| compound | symmetry | functional | result |
|---|---|---|---|
| zincblende GaAs | - | r2SCAN | volume of the unit cell (Z = 4) 182.1 Å³ |
| SrSnTeO6 | P312 | HSE06 | volume of the unit cell 131.3 Å³; number of atoms in the cell 9; volume per atom 14.59 Å³ |